Simulation summary

TiRh8Sn2 (Immm)
functional: r²SCAN
avg. Im ε$_{inter}$ for λ from 800 to 2500 nm: 68

Al$_3$IrRh$_2$Zr$_3$ (#189)
functional: r²SCAN
avg. Im ε$_{inter}$ for λ from 800 to 2500 nm: 31

Sc4Ir2Si (R-3m)
functional: r²SCAN
avg. Im ε$_{inter}$ for λ from 800 to 2500 nm: 25

Cu$_5$Mg$_3$ (#123)
functional: r²SCAN
avg. Im ε$_{inter}$ for λ from 800 to 2500 nm: 18